First-principles data

BaTi2O5 in C2 (at 300 K) was studied in r2SCAN meta-GGA, where its cubic forces at classical thermal displacements percent of harmonic equals 15, its four phonon percent of heat carrying phonons scattering equals 10 and its tunnelling percent of conductivity equals 25.

Within r2SCAN meta-GGA, Ca₅N₂S₂ in C2/m, No. 12 (temperature: 600 K) is found to have a cubic forces at classical thermal displacements percent of harmonic of 23, a four phonon percent of heat carrying phonons scattering of 17 and a tunnelling percent of conductivity of 25.

BeCdSi2As4 in I-4 (at 600 K) was studied in r2SCAN meta-GGA, where its cubic forces at classical thermal displacements percent of harmonic equals 22, its four phonon percent of heat carrying phonons scattering equals 17 and its tunnelling percent of conductivity equals 1.

Within r²SCAN+rVV10, CsYbCoS₃ in Cmcm, No. 63 (temperature: 300 K) is found to have a cubic forces at classical thermal displacements percent of harmonic of 21, a four phonon percent of heat carrying phonons scattering of 13 and a tunnelling percent of conductivity of 2.

MgInAlO₄ in P4₁22, No. 91 (temperature: 300 K) was studied in r2SCAN meta-GGA, where its cubic forces at classical thermal displacements percent of harmonic equals 14, its four phonon percent of heat carrying phonons scattering equals 2 and its tunnelling percent of conductivity equals 4.

PrSbO₄ in P2₁/c, No. 14 (temperature: 600 K) was studied in r2SCAN meta-GGA, where its cubic forces at classical thermal displacements percent of harmonic equals 20, its four phonon percent of heat carrying phonons scattering equals 16 and its tunnelling percent of conductivity equals 28.

PbNiF₆ in R-3, No. 148 (temperature: 300 K) was studied in r²SCAN+U, where its cubic forces at classical thermal displacements percent of harmonic equals 21, its four phonon percent of heat carrying phonons scattering equals 11 and its tunnelling percent of conductivity equals 5.

Ba₃Sr₂Si₂N₆ in C2/c, No. 15 (temperature: 600 K) was studied in r2SCAN meta-GGA, where its cubic forces at classical thermal displacements percent of harmonic equals 21, its four phonon percent of heat carrying phonons scattering equals 16 and its tunnelling percent of conductivity equals 29.